Computed values

La2HfZrN2O4 [C2, no. 5] by r2SCAN+D3(BJ) => unit-cell volume 278.4 Å³, number of formula units Z 2
YB3O6 [Pbcn, no. 60] by HSE => unit-cell volume (40 atoms) 390.0 Å³
intermetallic Ta3W2Ru5 [P2/m, no. 10] by GGA-PBE => unit-cell volume (10 atoms) 156.3 Å³
Ga2TeS [P-3m1, no. 164] by BEEF-vdW => unit-cell volume 457.7 Å³, number of atoms in the cell 16
Sn4Cd2Te3S3 [Amm2, no. 38] by HISS => unit-cell volume 657.8 Å³, number of formula units Z 2
ruthenium tin phosphide (RuSn4P4) [P1, no. 1] by r²SCAN => unit-cell volume (9 atoms) 199.1 Å³, volume per atom 22.12 Å³
cesium nitride (CsN2) [I4/mmm, no. 139] by revPBE => unit-cell volume 166.0 Å³, number of atoms in the cell 6
strontium rhodium phosphide (SrRh2P2) [I4/mmm, no. 139] by MACE-MPA-0 (machine-learned potential) => unit-cell volume (Z = 2) 189.8 Å³
Ba4Hf3O10 [I4/mmm] by HSE => unit-cell volume 518.9 Å³, number of formula units Z 2
V3Fe5H [P4/mmm] by r²SCAN => unit-cell volume (Z = 1) 101.1 Å³, volume per atom 11.23 Å³
Ga3AlSb2As2 [Fmm2, no. 42] by PET-OMat-S (machine-learned potential) => unit-cell volume 859.2 Å³, number of formula units Z 4, volume per atom 26.85 Å³
indium telluride (In4Te3) [Pnnm, no. 58] by AM05 => unit-cell volume (Z = 4) 885.4 Å³